FeInGaO4 (space group Imma)
functional: r2SCAN+U
largest spin moment within a sphere: 3.50 μB
best other order less best altermagnet: -4.4 meV per magnetic atom

ZnV4(PO4)6 (space group P-1)
functional: r2SCAN+U
largest spin moment within a sphere: 0.83 μB

tetragonal B4 Ru4 U1 (space group I4_1/acd)
functional: r²SCAN
largest spin moment within a sphere: 1.74 μB
best other order less best altermagnet: -2.8 meV per magnetic atom

FeRh6Zn5 (space group Immm)
functional: r²SCAN
largest spin moment within a sphere: 3.43 μB